Simulation summary

At the r2SCAN+rVV10 level, Ag2 As4 Si1 Zn3 (P-1) shows a mass density of 6.05 g/cm3, a signed distance to the hull of all other phases (positive above) of 76 meV atom⁻¹, an E_coh per atom of 2.96 eV atom⁻¹ and a total density of states (TDOS) at EF of 0.22 per eV per atom.
According to DFT (PBEsol), bcc Fe (under biaxial strain of +1% in the (110) plane) has a mass density of 8.485 g/cm3, a nearest-neighbor distance averaged over all atoms of 2.407 Å, a minimum distance from Fe to its nearest neighbors of 2.407 Å, a longest Fe–X distance (X = first-shell neighbor) of 2.436 Å and a perpendicular strain ε⊥ along the (110) normal of -0.762 %. Experiment gives unstrained Fe (Im-3m) a density of 7.9 g/cm³ (99.95% pure).
According to PBE0, Al8 Ca3 O16 Rh1 (Cm) has a mass density of 4.03 g/cm3 and a signed distance to the hull of all other phases (positive above) of 79 meV atom⁻¹.
According to DFT (r2SCAN), Ce1 Dy1 S3 (P21/m) has a mass density of 5.65 g/cm3 and a net magnetic moment excluding Dy 4f moments of 1 μB per formula unit. In the lab, Ce1 Dy1 S3 (Gd2S3 type, Pnma) shows a density of 5.98 g/cm³ (X-ray density, X-ray diffraction).
According to DFT (r2SCAN), cubic Laves phase PuPt2 has a mass density of 18.4 g/cm3.
At the hybrid DFT (HSE06) level, Ca4As2ClI (C2/m) shows a mass density of 3.366 g/cm3, a nearest-neighbor distance averaged over all atoms of 2.994 Å and an average distance between Cl and its 6 nearest neighbours of 3.153 Å.
According to DFT (r2SCAN), Ca1 Li1 N1 (Pna21) has a mass density of 2.41 g/cm3, a signed distance to the hull of all other phases (positive above) of 39 meV atom⁻¹ and an E_coh per atom of 3.56 eV atom⁻¹.
According to r2SCAN+rVV10, amorphous Zn-Sn-O (cation ratio Zn:Sn = 52:48) (remark: a learned potential made the glass) has a ρ of 6.224 g/cm3, a Young's modulus of 119.125 GPa, a mean cation coordination number of 5.116, a bond length averaged over all bonds of 2.038 Å and a ΔEf of -1.687 eV atom⁻¹.
According to r2SCAN+rVV10, non-crystalline Sb0.42Te0.58 (remark: a learned potential made the glass) has a ρ of 5.849 g/cm3, a Young's modulus of 20.246 GPa, an average coordination number of 2.617, a bond length averaged over all bonds of 2.890 Å and a ΔEf of 0.003 eV atom⁻¹.
At the r2SCAN+U level, 6H-SrMnO3 shows a mass density of 5.56 g/cm3.
At the DFT (r2SCAN) level, Ca5 O6 Sr1 (C2/m) shows a mass density of 3.70 g/cm3, a signed distance to the hull of all other phases (positive above) of 19 meV atom⁻¹ and an E_coh per atom of 5.60 eV atom⁻¹.
At the DFT (r2SCAN) level, LaYInAl (F-43m) shows a mass density of 5.630 g/cm3, a nearest-neighbor distance averaged over all atoms of 3.284 Å, an a of 7.583 Å and an avg. NN distance at the Al site (8 neighbors) of 3.284 Å.
According to DFT (r2SCAN), La2 O7 Sn2 (Fd-3m) has a mass density of 6.75 g/cm3, a signed distance to the hull of all other phases (positive above) of -120 meV atom⁻¹ and an E_coh per atom of 5.93 eV atom⁻¹.
At the r2SCAN+rVV10 level, ordered Cs0.5K0.5I (R-3m) shows a mass density of 3.58 g/cm3, a signed distance to the hull of all other phases (positive above) of 28 meV atom⁻¹ and an E_coh per atom of 2.87 eV atom⁻¹.
According to DFT (r2SCAN), body-centered tetragonal In (NSP calculation) has a mass density of 7.25 g/cm3, an E_coh per atom of 2.40 eV atom⁻¹ and a total density of states (TDOS) at EF of 0.409 per eV per atom. In experiments on In (I4/mmm), the cohesive energy is 2.52 eV per atom (0 K). In experiments on In (face-centred tetragonal, I4/mmm), the density is 7.31 g/cm³ (293 K).
At the r2SCAN+rVV10 level, ordered In0.5Al0.5Sb (I-42d) shows a mass density of 5.05 g/cm3, a signed distance to the hull of all other phases (positive above) of -2 meV atom⁻¹ and an E_coh per atom of 3.22 eV atom⁻¹.